DFT results

K2SeBr6 in Fm-3m was studied in HSE, where its theoretical band gap equals 2.27 eV.

BPS4 in I-4 was studied in GGA-PBEsol, where its frequency of the lowest Γ-point optical mode (negative values denote imaginary frequencies) equals 133.2 cm⁻¹, its mean clamped-ion dielectric constant equals 6.615, its average lattice thermal conductivity at 300 K equals 16.34 W/m·K, its phonon thermal conductivity perpendicular to the c-axis at 300 K equals 14.98 W/m·K, its phonon thermal conductivity along the c-axis at 300 K equals 19.06 W/m·K and its mean κ$_{lat}$ of the monoisotopic crystal at T = 300 K equals 16.62 W/m·K.